Computed values

crystal & space group & theory & result \\
\hline
HfCuGa & P6$_{3}$mc & r²SCAN & ε$_{2}$ at 0.5 eV excluding the intraband (Drude) term 1.3; ε$_{2}$ at 0.75 eV excluding the intraband (Drude) term 28; ε$_{2}$ at 1 eV excluding the intraband (Drude) term 25; ε$_{2}$ at 1.25 eV excluding the intraband (Drude) term 22; ε$_{2}$ at 1.5 eV excluding the intraband (Drude) term 35; ε$_{2}$ at 2 eV excluding the intraband (Drude) term 19 \\
Ag$_{4}$InP$_{10}$ & R3m & r²SCAN & ε$_{2}$ at 0.5 eV excluding the intraband (Drude) term 6.6; ε$_{2}$ at 0.75 eV excluding the intraband (Drude) term 3.7; ε$_{2}$ at 1 eV excluding the intraband (Drude) term 2.4; ε$_{2}$ at 1.25 eV excluding the intraband (Drude) term 1.7; ε$_{2}$ at 1.5 eV excluding the intraband (Drude) term 2.0; ε$_{2}$ at 2 eV excluding the intraband (Drude) term 5.6 \\
Ti$_{4}$SnPN$_{2}$ & P-6m2 & r²SCAN & ε$_{2}$ at 3 eV excluding the intraband (Drude) term 14; ε$_{2}$ at 5 eV excluding the intraband (Drude) term 8.9 \\
V$_{11}$Rh & Immm & r²SCAN & ε$_{2}$ at 3 eV excluding the intraband (Drude) term 23; ε$_{2}$ at 5 eV excluding the intraband (Drude) term 8.5 \\
BaMg$_{2}$AgGe & I4mm & r²SCAN & ε$_{2}$ at 0.5 eV excluding the intraband (Drude) term 7.4; ε$_{2}$ at 0.75 eV excluding the intraband (Drude) term 20; ε$_{2}$ at 1 eV excluding the intraband (Drude) term 12; ε$_{2}$ at 1.25 eV excluding the intraband (Drude) term 12; ε$_{2}$ at 1.5 eV excluding the intraband (Drude) term 15; ε$_{2}$ at 2 eV excluding the intraband (Drude) term 23 \\
FeRhPtCu & F-43m & r²SCAN & ε$_{2}$ at 3 eV excluding the intraband (Drude) term 17; ε$_{2}$ at 5 eV excluding the intraband (Drude) term 6.1 \\
Ti$_{3}$NbN & Pm-3m & r²SCAN & ε$_{2}$ at 3 eV excluding the intraband (Drude) term 19; ε$_{2}$ at 5 eV excluding the intraband (Drude) term 7.3 \\
Pd$_{2}$Cu$_{3}$Ag$_{2}$ & C2/m & r²SCAN & ε$_{2}$ at 3 eV excluding the intraband (Drude) term 9.4; ε$_{2}$ at 5 eV excluding the intraband (Drude) term 4.8 \\
Sc$_{2}$RhSi$_{3}$ & Cm & r²SCAN & ε$_{2}$ at 0.5 eV excluding the intraband (Drude) term 63; ε$_{2}$ at 0.75 eV excluding the intraband (Drude) term 58; ε$_{2}$ at 1 eV excluding the intraband (Drude) term 49; ε$_{2}$ at 1.25 eV excluding the intraband (Drude) term 33; ε$_{2}$ at 1.5 eV excluding the intraband (Drude) term 25; ε$_{2}$ at 2 eV excluding the intraband (Drude) term 20 \\
PdPtCuIn & Pmmm & r²SCAN & ε$_{2}$ at 0.5 eV excluding the intraband (Drude) term 63; ε$_{2}$ at 0.75 eV excluding the intraband (Drude) term 77; ε$_{2}$ at 1 eV excluding the intraband (Drude) term 37; ε$_{2}$ at 1.25 eV excluding the intraband (Drude) term 25; ε$_{2}$ at 1.5 eV excluding the intraband (Drude) term 23; ε$_{2}$ at 2 eV excluding the intraband (Drude) term 17 \\
RhIr$_{4}$Al$_{5}$ & P4/mmm & r²SCAN & ε$_{2}$ at 0.5 eV excluding the intraband (Drude) term 22; ε$_{2}$ at 0.75 eV excluding the intraband (Drude) term 27; ε$_{2}$ at 1 eV excluding the intraband (Drude) term 27; ε$_{2}$ at 1.25 eV excluding the intraband (Drude) term 23; ε$_{2}$ at 1.5 eV excluding the intraband (Drude) term 20; ε$_{2}$ at 2 eV excluding the intraband (Drude) term 14 \\
Ba$_{2}$PdSi$_{3}$ & Fmmm & r²SCAN & ε$_{2}$ at 3 eV excluding the intraband (Drude) term 13; ε$_{2}$ at 5 eV excluding the intraband (Drude) term 6.2 \\
V2NiAu & P4/mmm & r²SCAN & ε$_{2}$ at 0.5 eV excluding the intraband (Drude) term 76; ε$_{2}$ at 0.75 eV excluding the intraband (Drude) term 69; ε$_{2}$ at 1 eV excluding the intraband (Drude) term 38; ε$_{2}$ at 1.25 eV excluding the intraband (Drude) term 32; ε$_{2}$ at 1.5 eV excluding the intraband (Drude) term 32; ε$_{2}$ at 2 eV excluding the intraband (Drude) term 26 \\
Zr$_{5}$SiBi$_{3}$ & P6$_{3}$/mcm & r²SCAN & ε$_{2}$ at 3 eV excluding the intraband (Drude) term 15; ε$_{2}$ at 5 eV excluding the intraband (Drude) term 13 \\
In5Al & I4/mcm & r²SCAN & ε$_{2}$ at 0.5 eV excluding the intraband (Drude) term 165; ε$_{2}$ at 0.75 eV excluding the intraband (Drude) term 119; ε$_{2}$ at 1 eV excluding the intraband (Drude) term 85; ε$_{2}$ at 1.25 eV excluding the intraband (Drude) term 60; ε$_{2}$ at 1.5 eV excluding the intraband (Drude) term 40; ε$_{2}$ at 2 eV excluding the intraband (Drude) term 20 \\
YAgAuSi$_{2}$ & I-4m2 & r²SCAN & ε$_{2}$ at 0.5 eV excluding the intraband (Drude) term 4.3; ε$_{2}$ at 0.75 eV excluding the intraband (Drude) term 42; ε$_{2}$ at 1 eV excluding the intraband (Drude) term 33; ε$_{2}$ at 1.25 eV excluding the intraband (Drude) term 25; ε$_{2}$ at 1.5 eV excluding the intraband (Drude) term 22; ε$_{2}$ at 2 eV excluding the intraband (Drude) term 13 \\
Sc$_{6}$Ru$_{5}$ & Immm & r²SCAN & ε$_{2}$ at 3 eV excluding the intraband (Drude) term 16; ε$_{2}$ at 5 eV excluding the intraband (Drude) term 12 \\
Ta$_{6}$Mo$_{5}$Si & Immm & r²SCAN & ε$_{2}$ at 3 eV excluding the intraband (Drude) term 22; ε$_{2}$ at 5 eV excluding the intraband (Drude) term 17 \\
Ca$_{2}$Au$_{4}$ZnSi$_{3}$ & P-4m2 & r²SCAN & ε$_{2}$ at 3 eV excluding the intraband (Drude) term 9.1; ε$_{2}$ at 5 eV excluding the intraband (Drude) term 6.1 \\
Cu$_{4}$AgZn$_{5}$ & P4/mmm & r²SCAN & ε$_{2}$ at 0.5 eV excluding the intraband (Drude) term 52; ε$_{2}$ at 0.75 eV excluding the intraband (Drude) term 14; ε$_{2}$ at 1 eV excluding the intraband (Drude) term 4.5; ε$_{2}$ at 1.25 eV excluding the intraband (Drude) term 2.0; ε$_{2}$ at 1.5 eV excluding the intraband (Drude) term 1.1; ε$_{2}$ at 2 eV excluding the intraband (Drude) term 0.39 \\
La$_{2}$RuAu & P4/mmm & r²SCAN & ε$_{2}$ at 0.5 eV excluding the intraband (Drude) term 45; ε$_{2}$ at 0.75 eV excluding the intraband (Drude) term 29; ε$_{2}$ at 1 eV excluding the intraband (Drude) term 25; ε$_{2}$ at 1.25 eV excluding the intraband (Drude) term 23; ε$_{2}$ at 1.5 eV excluding the intraband (Drude) term 21; ε$_{2}$ at 2 eV excluding the intraband (Drude) term 23 \\
jacutingaite (HgPt$_{2}$Se$_{3}$) & - & r²SCAN & ε$_{2}$ at 3 eV excluding the intraband (Drude) term 16; ε$_{2}$ at 5 eV excluding the intraband (Drude) term 7.2 \\
BaAgO$_{2}$ & P4/mmm & r²SCAN & ε$_{2}$ at 0.5 eV excluding the intraband (Drude) term 0.00; ε$_{2}$ at 0.75 eV excluding the intraband (Drude) term 0.03; ε$_{2}$ at 1 eV excluding the intraband (Drude) term 0.19; ε$_{2}$ at 1.25 eV excluding the intraband (Drude) term 0.58; ε$_{2}$ at 1.5 eV excluding the intraband (Drude) term 0.74; ε$_{2}$ at 2 eV excluding the intraband (Drude) term 0.80 \\
La$_{2}$InGa$_{4}$Al$_{3}$ & P-4m2 & r²SCAN & ε$_{2}$ at 3 eV excluding the intraband (Drude) term 20; ε$_{2}$ at 5 eV excluding the intraband (Drude) term 6.3 \\
ScFe$_{6}$Ga$_{6}$ & Immm & r²SCAN & ε$_{2}$ at 3 eV excluding the intraband (Drude) term 14; ε$_{2}$ at 5 eV excluding the intraband (Drude) term 9.2 \\
Y$_{3}$Ni$_{2}$Sn$_{7}$ & Cmmm & r²SCAN & ε$_{2}$ at 0.5 eV excluding the intraband (Drude) term 75; ε$_{2}$ at 0.75 eV excluding the intraband (Drude) term 53; ε$_{2}$ at 1 eV excluding the intraband (Drude) term 49; ε$_{2}$ at 1.25 eV excluding the intraband (Drude) term 40; ε$_{2}$ at 1.5 eV excluding the intraband (Drude) term 32; ε$_{2}$ at 2 eV excluding the intraband (Drude) term 20 \\
NiAl$_{14}$ & P4$_{2}$/mnm & r²SCAN & ε$_{2}$ at 3 eV excluding the intraband (Drude) term 10; ε$_{2}$ at 5 eV excluding the intraband (Drude) term 2.5 \\
Au$_{2}$AgIn & I-4m2 & r²SCAN & ε$_{2}$ at 0.5 eV excluding the intraband (Drude) term 57; ε$_{2}$ at 0.75 eV excluding the intraband (Drude) term 46; ε$_{2}$ at 1 eV excluding the intraband (Drude) term 58; ε$_{2}$ at 1.25 eV excluding the intraband (Drude) term 25; ε$_{2}$ at 1.5 eV excluding the intraband (Drude) term 17; ε$_{2}$ at 2 eV excluding the intraband (Drude) term 13 \\
CaAu11Si & C2/m & r²SCAN & ε$_{2}$ at 0.5 eV excluding the intraband (Drude) term 105; ε$_{2}$ at 0.75 eV excluding the intraband (Drude) term 63; ε$_{2}$ at 1 eV excluding the intraband (Drude) term 41; ε$_{2}$ at 1.25 eV excluding the intraband (Drude) term 31; ε$_{2}$ at 1.5 eV excluding the intraband (Drude) term 22; ε$_{2}$ at 2 eV excluding the intraband (Drude) term 12 \\
Y$_{6}$InSi$_{2}$Se$_{3}$ & C2/m & r2SCAN+rVV10 & ε$_{2}$ at 3 eV excluding the intraband (Drude) term 7.4; ε$_{2}$ at 5 eV excluding the intraband (Drude) term 6.7 \\
Rh$_{6}$PtAl & C2/m & r²SCAN & ε$_{2}$ at 3 eV excluding the intraband (Drude) term 15; ε$_{2}$ at 5 eV excluding the intraband (Drude) term 5.1 \\
ScPtZn$_{2}$ & Fm-3m & r²SCAN & ε$_{2}$ at 3 eV excluding the intraband (Drude) term 9.2; ε$_{2}$ at 5 eV excluding the intraband (Drude) term 14 \\